Crystal & Symmetry & Theory & Result \\
\hline
RbZn2Cl5 & C2 & r²SCAN & volume of the conventional unit cell (16 atoms) 444.3 Å³ \\
tetragonal Zr$_{3}$AgZn$_{2}$ & P4/mmm, No. 123 & GGA-PBEsol & unit cell volume 109.7 Å³; number of formula units Z 1 \\
tetragonal TiSnO$_{4}$ & I$\bar{4}$m2, No. 119 & PBEsol+U & conventional cell volume 154.4 Å³; number of atoms in the cell 12 \\
tetragonal Co$_{2}$Ni & I4/mmm, No. 139 & r²SCAN & conventional cell volume 64.14 Å³; number of atoms in the cell 6 \\
tetragonal Ir$_{3}$Au & I4/mmm, No. 139 & OFR2 & volume of the conventional unit cell (Z = 2) 118.3 Å³; volume per atom 14.79 Å³ \\
hexagonal Y$_{3}$Mg$_{3}$CuSi$_{2}$ & P$\bar{6}$2m, No. 189 & r²SCAN & unit cell volume (Z = 1) 191.0 Å³ \\
c-Na$_{3}$SbS$_{4}$ & - & r²SCAN & unit cell volume 369.6 Å³; number of formula units Z 2 \\
alpha-quartz SiO$_{2}$ & P3$_{2}$21, No. 154 & GGA-PBEsol & cell volume 115.5 Å³; number of formula units Z 3 \\
monoclinic CrMn$_{2}$I$_{6}$ & C2/m, No. 12 & r²SCAN+rVV10 & cell volume 603.1 Å³; number of atoms in the cell 18; volume per atom 33.51 Å³ \\
tetragonal LaSb$_{2}$O$_{4}$I & P4/mmm, No. 123 & HSE & cell volume 146.2 Å³; number of formula units Z 1 \\
AuNa$_{3}$Te$_{2}$ & I4$_{1}$32 & SevenNet-0 (machine-learned potential) & unit cell volume 1559 Å³; number of atoms in the cell 48 \\
cubic Pb$_{2}$AlNbO$_{6}$ & Fm$\bar{3}$m, No. 225 & LAK & conventional cell volume (40 atoms) 498.0 Å³; volume per atom 12.45 Å³ \\
monoclinic La$_{5}$Y$_{5}$Sc$_{2}$ & C2/m, No. 12 & r²SCAN & unit cell volume (24 atoms) 814.8 Å³ \\
K3AuO & Pm-3m & r²SCAN & volume of the unit cell 142.9 Å³; number of atoms in the cell 5 \\
trigonal MgZn$_{3}$Se$_{4}$ & P3m1, No. 156 & GGA-PBE & unit cell volume 194.6 Å³; number of formula units Z 1 \\
cubic RuO$_{2}$ & Pa$\bar{3}$, No. 205 & LAK & unit-cell volume (12 atoms) 119.6 Å³; volume per atom 9.970 Å³ \\
triclinic Ca$_{7}$SnNb$_{8}$F$_{48}$ & P1, No. 1 & r²SCAN & unit cell volume 1183 Å³; number of formula units Z 1 \\
orthorhombic RuPd$_{3}$Ni$_{2}$Si$_{3}$ & Amm2, No. 38 & PET-OMat-S (machine-learned potential) & cell volume 238.3 Å³; number of formula units Z 2 \\
trigonal ordered InP$_{0.5}$As$_{0.5}$ & P3m1, No. 156 & GGA-PBEsol & unit-cell volume (16 atoms) 348.9 Å³ \\
monoclinic WSSe & Cm, No. 8 & rev-vdW-DF2 & unit cell volume (12 atoms) 232.0 Å³ \\
rhombohedral LaIrNi$_{2}$ & R3m, No. 160 & r²SCAN & conventional cell volume (hexagonal axes, Z = 3) 226.5 Å³ \\
triclinic PbCdZn$_{4}$BeIn$_{8}$Se$_{20}$ & P1, No. 1 & r²SCAN+rVV10 & cell volume V 929.2 Å³; number of atoms in the cell 35 \\
orthorhombic V$_{3}$Sn & Cmcm, No. 63 & GGA-PBEsol & cell volume 239.7 Å³; number of atoms in the cell 16 \\
cubic CsK$_{2}$P & Fm$\bar{3}$m, No. 225 & LAK & unit-cell volume (Z = 4) 529.4 Å³; volume per atom 33.09 Å³ \\
orthorhombic InLa$_{2}$ & Cmcm, No. 63 & HSEsol & volume of the conventional unit cell 390.5 Å³; number of atoms in the cell 12 \\
rock-salt BaTe & Fm$\bar{3}$m, No. 225 & r²SCAN+rVV10 & unit cell volume 345.3 Å³; number of atoms in the cell 8 \\
hexagonal TiNiAl & P6$_{3}$/mmc, No. 194 & r²SCAN & unit cell volume (Z = 4) 166.4 Å³; volume per atom 13.87 Å³ \\
orthorhombic Ba$_{3}$CrO$_{6}$ & Cmc2$_{1}$, No. 36 & r²SCAN & unit-cell volume (Z = 4) 807.6 Å³ \\
trigonal Sb$_{2}$Te$_{3}$ & P$\bar{3}$m1, No. 164 & vdW-DF3-opt1 & unit-cell volume 164.9 Å³; number of formula units Z 1; volume per atom 32.98 Å³ \\
monoclinic LaAg$_{3}$In$_{2}$ & C2/m, No. 12 & r²SCAN & cell volume 542.4 Å³; number of formula units Z 4 \\
2H-CuScO$_{2}$ & P6$_{3}$/mmc, No. 194 & r²SCAN & cell volume 101.7 Å³; number of atoms in the cell 8 \\
trigonal CdSb$_{2}$ & P$\bar{3}$m1, No. 164 & LDA & unit cell volume 79.91 Å³; number of atoms in the cell 3 \\